Calculated properties

[MACE-MPA-0 (machine-learned potential)] InGaAs2 [P3m1]: cell volume = 214.7 Å³, number of formula units Z = 2, volume per atom = 26.84 Å³